Computed values

MnBPO4(OH)2 (P3121) was studied in r²SCAN+U, where its formation energy equals -2.15 eV/atom. monoclinic B4Ta3W (Pm) was studied in DFT-r2SCAN, where its elastic constant (C44) equals 278 GPa, its elastic constant (C55) equals 222 GPa, its elastic constant (C66) equals 218 GPa, its elastic constant (C15) equals 12.9 GPa, its elastic constant (C25) equals -3.3 GPa and its elastic constant (C35) equals -4.0 GPa. rhombohedral Co3NiO8 (R-3m) (600 K) was studied in r²SCAN+U+rVV10, where its lattice thermal conductivity (a) equals 87 W/(m K), its lattice thermal conductivity (b) equals 87 W/(m K) and its lattice thermal conductivity (c) equals 2.9 W/(m K). A silver-on-copper antisite defect (AgCu) in orthorhombic AgCuS (Pnma) (under the most favorable growth conditions for the defect) was studied in r²SCAN with HSE06 band edges, where its formation energy with Fermi level in mid gap equals 0.24 eV. Within DFT-r2SCAN, half-Heusler LuPtSb (F-43m) is found to have a mean Bader basin volume (Lu) of 14.9 Å³, a mean Bader basin volume (Pt) of 26.1 Å³ and a mean Bader basin volume (Sb) of 27.4 Å³. Within DFT-r2SCAN, monoclinic GeMg3N4Sr (Cm) is found to have a quadrupole coupling size (Ge) of 43.3 MHz and a highest NQR line (Ge) of 7.20 MHz. ScMo2Al4 (I4/mmm) was studied in PET-OMAD-S (machine-learned potential) (remark: without LO-TO splitting), where its highest zone-center phonon frequency equals 412 cm-1. Within DFT-r2SCAN, CsCl-type MnV is found to have a net magnetic moment of 0.10 μB/atom. hexagonal O3V (P6_322) was studied in SCAN (remark: doubtful: the run may have ended in a false, metastable or unconverged electronic or spin state), where its net magnetic moment equals 0.00 μB/atom. Within DFT-r2SCAN, monoclinic PrS6Tm3 (P2_1/m) (remark: 4f levels left out) is found to have a computed band gap of 1.31 eV. InGaHfCl6 (P312) was studied in DFT-HSE06, where its computed band gap equals 3.59 eV. orthorhombic As2AuGd (Pnma) was studied in DFT-r2SCAN, where its states at Fermi level with spin-orbit coupling equals 0.11 per eV per atom.